First-principles data

According to r²SCAN+U, PuAuK2O6 (I4/mmm, tetragonal) has a Pu-projected spin moment magnitude from a calculation with spin-orbit coupling of 0.95 μ_B.

According to DFT (r2SCAN), Ni15Mn2Y2 (R-3m, rhombohedral) has a density of states at the Fermi energy of 0.83 per eV per atom.

At the r²SCAN+U, with HSE06's ε∞ level, brannerite-type CuV2O6 (C2/m) shows a static k value of 14.7.

According to DFT (r2SCAN), Al3ZnAu4Sr2 (P-4m2, tetragonal) has an average QTAIM charge of Sr of 1.43 e, an average QTAIM charge of Au of -1.94 e, an average QTAIM charge of Zn of 0.27 e and an average QTAIM charge of Al of 1.54 e.

At the DFT (r2SCAN) level, Sn5La2 (Cmmm, orthorhombic) shows a bulk modulus B0 of 55 GPa.

According to r²SCAN+rVV10, C7H5Br2NS (P21/c, monoclinic) has a me* of 3.00 m₀.

At the PET-OMat-S (machine-learned potential) level, ordered Ba0.5Ca0.5Si2 (I-4m2, tetragonal) (remark: without LO-TO splitting) shows an ω_max(Γ) of 467 1/cm.

According to hybrid DFT (HSE06), MnFe5P6O24 (P1, triclinic) has a calculated band gap Eg of 2.37 eV.

At the DD-RSH-CAM level, a Hf-on-Ca antisite (HfCa) in HfCa2O4 (Pbam, orthorhombic) (remark: further charges may be stable) shows a (2+/1+) level relative to the valence band maximum of 6.03 eV and a (2+/1+) level's depth below the conduction band minimum of 0.96 eV.

According to DFT (r2SCAN), Ni6VGe (P4/mmm, tetragonal) has a net spin moment of 0.00 μ_B/atom.

At the r²SCAN with HSE06 band edges level, Li on Na's site in NaLi3SiO4 (I41/a) (in the growth that favours it most) shows a defect formation energy with EF halfway between the VBM and CBM of 0.30 eV.

According to DFT (r2SCAN), W2Gd2O9 (P21/c, monoclinic) has a formation energy from the elements of -2.98 eV per atom. In the lab, it shows a formation enthalpy of -3795 kJ/mol, or -3.026 eV/atom (298 K).

At the DFT (r2SCAN) level, Ti2V4Ga3N3 (C2/c) (remark: metallic, and in good metals electrons carry most of the heat) shows a bulk/shear modulus ratio of 1.34, a compressional wave velocity of 6.94 km/s, a transverse elastic wave velocity vt of 4.25 km/s, an average speed of sound of 4.69 km/s, a θ_Debye of 608 K and a κ_min of 1.6 W/m·K.

According to GAM, NaCaLaBr6 (P3) has an average high-frequency dielectric constant of 4.237, a direction-averaged n(0) of 2.058 and a Δn (ne − no) of 0.059.

According to DFT (r2SCAN), W5Nb6Ta (Immm, orthorhombic) has an imaginary part of the interband dielectric function at 0.5 eV of 54, an imaginary part of the interband dielectric function at 0.75 eV of 25, an imaginary part of the interband dielectric function at 1 eV of 21, an imaginary part of the interband dielectric function at 1.25 eV of 20, an imaginary part of the interband dielectric function at 1.5 eV of 21 and an imaginary part of the interband dielectric function at 2 eV of 19.

According to r²SCAN+U, V3Zn2O8 (P1, triclinic) has a vibrational free energy at 50 K of 71 meV per atom, a vibrational free energy at 100 K of 70 meV per atom, a vibrational free energy at 200 K of 62 meV per atom, a vibrational free energy at 298 K of 47 meV per atom, a vibrational free energy at 600 K of -33 meV per atom and a vibrational free energy at 1000 K of -195 meV per atom.